Formula & Symmetry & Functional & Remark & Net moment per formula unit [μB] \\
\hline
orthorhombic Co1 Ir1 Si4 Ti2 Zr2 & C222, orthorhombic & BEEF-vdW & another spin order may be lower & 1.39 \\